First-principles data

Mn3CoSi4 (space group R3)
functional: r2SCAN+rVV10
volumetric mass density: 6.11 g/cm3
energy above the lowest-energy combination of other phases: 34 meV atom⁻¹
cohesive energy: 4.70 eV per atom
density of states at the Fermi level: 0.37 per eV per atom